Simulation summary

[r²SCAN] CdS in Cm, No. 8: unit cell volume = 407.4 Å³, number of formula units Z = 8, volume per atom = 25.46 Å³
[PBE+D3] Al6AsP5 in P3m1, No. 156: unit cell volume (Z = 1) = 251.9 Å³
[r²SCAN] AlC4NSi4 in Cmc21, No. 36: unit cell volume (Z = 12) = 1243 Å³, volume per atom = 10.36 Å³
[GGA-PBE] CuAu-I AlAs2Ga: unit cell volume = 95.36 Å³, number of formula units Z = 1
[SevenNet-l3i5 (machine-learned potential)] BaCo2Cu in Cm, No. 8: unit cell volume = 157.6 Å³, number of formula units Z = 2, volume per atom = 19.70 Å³
[r²SCAN] In3GaSe4 in Cmmm: unit cell volume = 390.8 Å³, number of atoms in the cell = 16
[r2SCAN+rVV10] BiMoO3 in P21/c, No. 14: unit cell volume (Z = 4) = 285.4 Å³, volume per atom = 14.27 Å³
[r2SCAN+rVV10] AlAs2GaGeSi in P63mc, No. 186: unit cell volume = 265.7 Å³, number of formula units Z = 2, volume per atom = 22.14 Å³